Calculated properties

Task: estimate the r2SCAN+rVV10 with HSE06 band edges result for Fm-3m SrO(100) on Ia-3 Dy2O3(110) (remark: 4f levels left out).
Answer: VBO (SrO − Dy2O3) 0.71 eV and CBO (SrO − Dy2O3) -0.01 eV

Q: What does r2SCAN+rVV10 with HSE06 band edges give for the CaTe(100) (Fm-3m)/Ba2TiO4(001) (P2_1/c) heterojunction?
A: The VBO (CaTe − Ba2TiO4) is 2.86 eV and the CBO (CaTe − Ba2TiO4) is -0.88 eV.

Q: What does r2SCAN+rVV10 with HSE06 band edges give for P63/mmc MoTe2(0001) on C2/m Sc2Si2O7(010)?
A: The VBO (MoTe2 − Sc2Si2O7) is 2.05 eV and the CBO (MoTe2 − Sc2Si2O7) is -3.12 eV.

Q: What does r2SCAN+rVV10 with HSE06 band edges give for the SrGeTeO6(11-22) (P312)/GeSe(100) (Pnma) heterojunction?
A: The VBO (SrGeTeO6 − GeSe) is -3.80 eV and the CBO (SrGeTeO6 − GeSe) is 0.112 eV.

Q: What does r2SCAN+rVV10 with HSE06 band edges give for the InP(100) (F-43m)/CuAlO2(10-10) (P6_3/mmc) heterojunction?
A: The VBO (InP − CuAlO2) is 1.90 eV and the CBO (InP − CuAlO2) is -0.224 eV.

Task: estimate the r2SCAN+rVV10 with HSE06 band edges result for the MoSe2(0001) (P6_3/mmc)/GeS(100) (Pnma) heterojunction.
Answer: VBO (MoSe2 − GeS) -0.0636 eV and CBO (MoSe2 − GeS) -0.351 eV

Task: estimate the r2SCAN+rVV10 with HSE06 band edges result for the Ba2ZnAs2(110) (Ibam)/AlInN2(100) (Pmc2_1) [wurtzite (11-20)] heterojunction.
Answer: VBO (Ba2ZnAs2 − AlInN2) 1.63 eV and CBO (Ba2ZnAs2 − AlInN2) 0.232 eV

Q: What does r2SCAN+rVV10 with HSE06 band edges give for Pm-3m SrZrO3(100) on P-3m1 Pr2O2S(0001) (remark: 4f levels left out)?
A: The VBO (SrZrO3 − Pr2O2S) is -0.54 eV and the CBO (SrZrO3 − Pr2O2S) is 0.43 eV.

Task: estimate the r2SCAN+rVV10 with HSE06 band edges result for P4/nmm BiOF(001) on I4/mmm Li2CN2(101).
Answer: VBO (BiOF − Li2CN2) -2.15 eV and CBO (BiOF − Li2CN2) -2.87 eV

Q: What does r2SCAN+rVV10 with HSE06 band edges give for the SnO2(100) (P4_2/mnm)/InSb(110) (F-43m) heterojunction?
A: The VBO (SnO2 − InSb) is -3.10 eV and the CBO (SnO2 − InSb) is -0.335 eV.

Task: estimate the r2SCAN+rVV10 with HSE06 band edges result for Fm-3m CaF2(111) on P-3m1 MgAl2C2(0001).
Answer: VBO (CaF2 − MgAl2C2) -6.60 eV and CBO (CaF2 − MgAl2C2) 0.367 eV

Task: estimate the r2SCAN+rVV10 with HSE06 band edges result for the CdP2(100) (Pna2_1)/As2Te3(001) (C2/m) heterojunction.
Answer: VBO (CdP2 − As2Te3) -0.59 eV and CBO (CdP2 − As2Te3) 0.86 eV

Task: estimate the r2SCAN+rVV10 with HSE06 band edges result for the BiVO4(010) (C2/c)/Ge2Sb2Te5(0001) (P-3m1) heterojunction.
Answer: VBO (BiVO4 − Ge2Sb2Te5) -2.80 eV

Task: estimate the r2SCAN+rVV10 with HSE06 band edges result for F-43m ZnSe(110) on P-4m2 InGaAs2(112) [zincblende (110)] (remark: not checked against measurements).
Answer: VBO (ZnSe − InGaAs2) -0.96 eV and CBO (ZnSe − InGaAs2) 0.82 eV

Q: What does r2SCAN+rVV10 with HSE06 band edges give for the CaMoO4(001) (I4_1/a)/Bi2Te3(0001) (R-3m) heterojunction?
A: The VBO (CaMoO4 − Bi2Te3) is -2.85 eV and the CBO (CaMoO4 − Bi2Te3) is 1.70 eV.

Q: What does r2SCAN+rVV10 with HSE06 band edges give for P63/mmc SrAgP(10-12) on I4/mmm Ca4As2O(001)?
A: The VBO (SrAgP − Ca4As2O) is 1.38 eV and the CBO (SrAgP − Ca4As2O) is 0.46 eV.

Task: estimate the r2SCAN+rVV10 with HSE06 band edges result for the RbSmSe2(10-14) (R-3m)/CdTe(110) (F-43m) heterojunction (remark: 4f levels left out).
Answer: VBO (RbSmSe2 − CdTe) -0.21 eV and CBO (RbSmSe2 − CdTe) 1.01 eV

Q: What does r2SCAN+rVV10 with HSE06 band edges give for R-3m KErS2(10-14) on F-43m AlP(110) (remark: 4f levels left out)?
A: The VBO (KErS2 − AlP) is -0.40 eV and the CBO (KErS2 − AlP) is 0.53 eV.

Task: estimate the r2SCAN+rVV10 with HSE06 band edges result for R-3c Ga2O3(01-12) on R-3c Al2O3(01-12), fit 2.
Answer: VBO (Ga2O3 − Al2O3) 0.359 eV and CBO (Ga2O3 − Al2O3) -3.20 eV
Experimentally, the interface of Al2O3 with Ga2O3 has a valence band offset of 0.86 eV (Al2O3's edge is the higher, single crystal, Al2O3 by PVD, XPS Kraut method). Experimentally, the interface of Ga2O3 with Al2O3 has a conduction band offset of 3.16 eV (Al2O3's edge is the higher, film, sputtered Al2O3, type II, XPS and REELS gaps).

Q: What does r2SCAN+rVV10 with HSE06 band edges give for the RuSe2(100) (Pa-3)/NdOCl(001) (P4/nmm) heterojunction (remark: 4f levels left out)?
A: The VBO (RuSe2 − NdOCl) is 2.30 eV and the CBO (RuSe2 − NdOCl) is -2.41 eV.

Task: estimate the r2SCAN+rVV10 with HSE06 band edges result for the AgLaOS(001) (P4/nmm)/Ba5Ta4O15(0001) (P-3m1) heterojunction.
Answer: VBO (AgLaOS − Ba5Ta4O15) 2.00 eV and CBO (AgLaOS − Ba5Ta4O15) 0.05 eV

Task: estimate the r2SCAN+rVV10 with HSE06 band edges result for P4/nmm TmOI(001) on P-4m2 InGaP2(100) [zincblende (110)] (remark: 4f levels left out).
Answer: VBO (TmOI − InGaP2) -1.54 eV and CBO (TmOI − InGaP2) 0.69 eV

Q: What does r2SCAN+rVV10 with HSE06 band edges give for P4/mmm Ca3BN3(110) on P4/nmm LaCuOSe(101)?
A: The VBO (Ca3BN3 − LaCuOSe) is 0.333 eV and the CBO (Ca3BN3 − LaCuOSe) is -1.00 eV.

Q: What does r2SCAN+rVV10 with HSE06 band edges give for Fm-3m Li2Se(110) on F-43m CuI(110)?
A: The VBO (Li2Se − CuI) is -0.990 eV and the CBO (Li2Se − CuI) is 0.131 eV.